Calculated properties

r2SCAN+rVV10 gives KLi3U2Se6 in C2/m a heat of formation of -1.45 eV/atom.